compound, symmetry, case, theory, result
Ga2PdY2, C2/m, -, r²SCAN, single-crystal elastic constant C44 48.5 GPa; single-crystal elastic constant C55 46.7 GPa; single-crystal elastic constant C66 43.0 GPa; single-crystal elastic constant C15 -7.8 GPa; single-crystal elastic constant C25 12.1 GPa; single-crystal elastic constant C35 1.5 GPa
Ru2CaSiC, Cmcm, -, r²SCAN, volume 15.1 A^3/atom
Ba2ZrIrO6, Fm-3m, -, r²SCAN, formation energy from the elements -2.73 eV per atom
alpha-magnesium chloride, -, 600 K, r2SCAN+rVV10, lattice thermal conductivity 3.5 W/(m K); isotope-pure lattice thermal conductivity (LTC) 3.5 W/(m K); κ_L at 100 nm grain size 3.0 W/(m K); lattice thermal diffusivity 1.9 mm²/s; heat capacity at constant volume (C_v) 1.83 MJ/(m³ K); anharmonic phonon linewidth as a percentage of phonon frequency (weighted by heat capacity) 5.3
LiRaLaS3, Pnma, -, r2SCAN+rVV10, E_hull 0.0 meV per atom; cohesive energy per atom 5.02 eV per atom; calculated density 4.89 g/cm3; ΔE_f with SOC -2.229 eV per atom
K2MnV2O7, P-421m, -, r2SCAN+U, K 3p orbital occupancy per atom 6.0; occupied K 3p band center relative to the valence band maximum -12.29 eV; Mn 3d orbital occupancy per atom 5.1; occupied Mn 3d band center relative to the valence band maximum -2.26 eV; V 3d orbital occupancy per atom 2.9; occupied V 3d band center relative to the valence band maximum -4.19 eV
ZnAg2GeTe4, I-4, -, r2SCAN+rVV10, upper limit of the phonon spectrum 224 cm-1; maximum ω_LO(Γ) 223 cm-1; ⟨ω_ph⟩ 115 cm-1; Θ_D from the first moment of the phonon DOS 220 K; largest frequency gap in the phonon band structure 29 cm-1; vibrational energy at 0 K 21.3 meV per atom
SnPb2S3, Immm, initially of Imm2 symmetry, LDA, formation energy from the elements -0.57 eV per atom